First-principles data

YScSb in I4/mmm by GGA-PBEsol → C33 147.3 GPa, C44 41.43 GPa, ν (Hill average) 0.264, longitudinal sound velocity vl (polycrystalline) 4.807 km s⁻¹, transverse sound velocity vt of the polycrystalline aggregate 2.724 km s⁻¹, ΘD (elastic) 309.1 K
YCuSi2 in P21/m by r2SCAN meta-GGA → ρ × λ (worst axis) 55.5 ×10⁻¹⁶ Ω m²
Y4AuTeS2 in P2/m by r2SCAN meta-GGA → single-crystal elastic constant C11 116 GPa, single-crystal elastic constant C12 39.7 GPa, single-crystal elastic constant C13 67.7 GPa, single-crystal elastic constant C22 131 GPa, single-crystal elastic constant C23 64.3 GPa, single-crystal elastic constant C33 112 GPa
TiGeWO6 in Cc by r2SCANh → calculated band gap 1.73 eV
AlBN2 in Pm, +1.5% biaxial strain in the (100) plane by rev-vdW-DF2 → E(ε) − E(0) 3.637 meV per atom, mean biaxial stress (tension positive) 4.006 GPa
NbMn2P12 in C2/c by r2SCAN meta-GGA → bulk modulus B0 140 GPa
DyIrSi in Pnma by r2SCAN meta-GGA → optical absorption per unit volume of a small spherical particle in water between 400 and 700 nm 12 μm²/μm³, optical absorption per unit volume of a small spherical particle in water between 700 and 1350 nm 5.5 μm²/μm³
Cd2Zn3S5 in C2 by r2SCAN+rVV10 → net magnetic moment μ 0.00 Bohr magnetons per atom